Formula  Symmetry  Theory  Remark  Result
a-Ta₀.₅Y₀.₅  -  r2SCAN  a learned potential made the glass  DOS at EF 1.1 per eV per atom; γ_bare 3.1 ×10⁻⁴ k_B/K per atom
non-crystalline W₃₃Ni₂₅P₂₅B₁₇  -  r2SCAN  a learned potential made the glass  DOS at EF 0.43 per eV per atom; γ_bare 1.2 ×10⁻⁴ k_B/K per atom
amorphous W62Zn38  -  r2SCAN  a learned potential made the glass; some cells are partly ordered  DOS at EF 0.49 per eV per atom; γ_bare 1.4 ×10⁻⁴ k_B/K per atom
a-W₀.₆Ir₀.₄  -  r2SCAN  a learned potential made the glass  DOS at EF 0.67 per eV per atom; γ_bare 1.9 ×10⁻⁴ k_B/K per atom
a-Ta₀.₅Cu₀.₅  -  r2SCAN  a learned potential made the glass; some cells are partly ordered  DOS at EF 0.66 per eV per atom; γ_bare 1.8 ×10⁻⁴ k_B/K per atom
amorphous Cu43B30Ni16Zr11  -  r2SCAN  a learned potential made the glass  DOS at EF 0.37 per eV per atom; γ_bare 1.06 ×10⁻⁴ k_B/K per atom
Fr₂Cu₃CoF₁₂  C2/m, no. 12  r2SCAN+U  -  density of states at the Fermi energy 0.06 per eV per atom; band-structure Sommerfeld coefficient γ_band 2.7 mJ/(mol K²); D_calc 5.60 g cm⁻³; SOC-corrected formation energy -2.229 eV/atom; total DOS at the Fermi energy calculated with SOC 0.06 per eV per atom
BaW₄O₁₂  Im3̄m, no. 229  r2SCAN+U  -  density of states at the Fermi energy 0.17 per eV per atom; band-structure Sommerfeld coefficient γ_band 6.6 mJ/(mol K²); D_calc 7.65 g cm⁻³; total DOS at the Fermi energy calculated with SOC 0.16 per eV per atom
Ce4CI2Br3  C2/m  r2SCAN+U  -  density of states at the Fermi energy 0.39 per eV per atom; band-structure Sommerfeld coefficient γ_band 9.1 mJ/(mol K²); D_calc 5.54 g cm⁻³; total DOS at the Fermi energy calculated with SOC 0.38 per eV per atom
amorphous Mo79W21  -  r2SCAN  a learned potential made the glass; some cells are partly ordered  DOS at EF 0.82 per eV per atom; γ_bare 2.3 ×10⁻⁴ k_B/K per atom
a-Ni₀.₅W₀.₃B₀.₂  -  r2SCAN  a learned potential made the glass  DOS at EF 0.67 per eV per atom; γ_bare 1.9 ×10⁻⁴ k_B/K per atom
non-crystalline N₂₈Ti₂₈Mg₂₃Cu₂₁  -  r2SCAN  a learned potential made the glass; the alloy has partly unmixed; some cells are partly ordered  DOS at EF 0.39 per eV per atom; γ_bare 1.09 ×10⁻⁴ k_B/K per atom
amorphous W52Ta26Si15P7  -  r2SCAN  a learned potential made the glass  DOS at EF 0.53 per eV per atom; γ_bare 1.6 ×10⁻⁴ k_B/K per atom
a-W₆₄Si₃₆  -  r2SCAN  a learned potential made the glass  DOS at EF 0.50 per eV per atom; γ_bare 1.4 ×10⁻⁴ k_B/K per atom
a-Ti₆₅P₁₈Al₁₇  -  r2SCAN  a learned potential made the glass  DOS at EF 0.83 per eV per atom; γ_bare 2.4 ×10⁻⁴ k_B/K per atom
non-crystalline W₅₆N₃₉Mo₅  -  r2SCAN  a learned potential made the glass  DOS at EF 0.41 per eV per atom; γ_bare 1.17 ×10⁻⁴ k_B/K per atom
MoO₂F  Cm, no. 8  r2SCAN+U  -  density of states at the Fermi energy 0.12 per eV per atom; band-structure Sommerfeld coefficient γ_band 1.16 mJ/(mol K²); D_calc 4.20 g cm⁻³
amorphous W61Si17Zr13Ti9  -  r2SCAN  a learned potential made the glass  DOS at EF 0.64 per eV per atom; γ_bare 1.8 ×10⁻⁴ k_B/K per atom
a-Zr₃₆Ir₂₆Cu₂₁Ta₁₇  -  r2SCAN  a learned potential made the glass  DOS at EF 0.72 per eV per atom; γ_bare 2.0 ×10⁻⁴ k_B/K per atom
a-Cu₄₆Zr₄₆Al₈  -  r2SCAN  a learned potential made the glass  DOS at EF 0.77 per eV per atom; γ_bare 2.2 ×10⁻⁴ k_B/K per atom
a-Ni₀.₄Pd₀.₄P₀.₂  -  r2SCAN  a learned potential made the glass  DOS at EF 0.61 per eV per atom; γ_bare 1.7 ×10⁻⁴ k_B/K per atom
non-crystalline Ti₆₂N₂₆Zn₁₂  -  r2SCAN  a learned potential made the glass; some cells are partly ordered  DOS at EF 0.67 per eV per atom; γ_bare 1.9 ×10⁻⁴ k_B/K per atom
a-Zr₆₈P₁₉Si₈Pt₅  -  r2SCAN  a learned potential made the glass  DOS at EF 0.75 per eV per atom; γ_bare 2.2 ×10⁻⁴ k_B/K per atom
Eu₃Mn₂AmO₈  Amm2, no. 38  r2SCAN+U  -  density of states at the Fermi energy 0.82 per eV per atom; band-structure Sommerfeld coefficient γ_band 27.0 mJ/(mol K²); D_calc 8.57 g cm⁻³